Computed values

SrHfO3 [Cmcm]; MACE-MPA-0 (machine-learned potential); volume of the unit cell: 557.1 Å³; number of formula units Z: 8
orthorhombic HfTa2C3 [Immm]; PET-OMat-S (machine-learned potential); volume of the conventional unit cell (12 atoms): 139.2 Å³
triclinic NaCu(IO3)3 [P-1]; r²SCAN; cell volume (Z = 2): 416.4 Å³
cubic ZrCoBi [F-43m]; PET-OMat-S (machine-learned potential); cell volume (Z = 4): 241.7 Å³